DFT results

CdI2-type Se$_{2}$Zr was studied in Boltzmann equation in r²SCAN+rVV10, where its off-diagonal fraction κ$_{OD}$/κ$_{L}$ at 300 K (BTE, r2SCAN) equals 1.00 %, its κ$_{L}$,max/κ$_{L}$,min at 300 K (r2SCAN, BTE) equals 4.95, its vdW-corrected r2SCAN phonon thermal conductivity κ$_{ph}$ in the direction of poorest heat conduction at 300 K equals 2.22 W/m·K, its average frequency-normalised phonon broadening at 300 K from r2SCAN including dispersion interactions equals 1.8 % and its orientation-averaged phonon thermal conductivity at 300 K from r²SCAN Boltzmann transport calculations equals 8.08 W/m·K. Within Boltzmann equation in r²SCAN, chalcopyrite As$_{2}$GeMg is found to have an off-diagonal fraction κ$_{OD}$/κ$_{L}$ at 300 K (BTE, r2SCAN) of 0.97 %, a κ$_{L}$,max/κ$_{L}$,min (r2SCAN, 300 K) of 1.12, a lattice thermal conductivity along the least conductive direction at 300 K (r2SCAN) of 15.24 W/m·K, a mean fractional phonon linewidth ⟨Γ/ω⟩ at T = 300 K from r²SCAN of 0.6 % and an orientation-averaged phonon thermal conductivity at 300 K from r²SCAN Boltzmann transport calculations of 15.85 W/m·K. Within Boltzmann equation in r²SCAN, rhombohedral InMg$_{2}$O$_{6}$Sb (space group R3, No. 146) is found to have an off-diagonal fraction κ$_{OD}$/κ$_{L}$ at 300 K (BTE, r2SCAN) of 2.12 %, a κ$_{L}$,max/κ$_{L}$,min (r2SCAN, 300 K) of 1.1, a lattice thermal conductivity along the least conductive direction at 300 K (r2SCAN) of 11.2 W/m·K, a mean fractional phonon linewidth ⟨Γ/ω⟩ at T = 300 K from r²SCAN of 1.2 % and an orientation-averaged phonon thermal conductivity at 300 K from r²SCAN Boltzmann transport calculations of 11.57 W/m·K. Within Boltzmann equation in r²SCAN+rVV10, tetragonal In$_{2}$SeSn (space group I-42d, No. 122) is found to have an off-diagonal fraction κ$_{OD}$/κ$_{L}$ at 300 K (BTE, r2SCAN) of 3.00 % and an average frequency-normalised phonon linewidth at 300 K (Boltzmann transport, r2SCAN) of 2.10 %.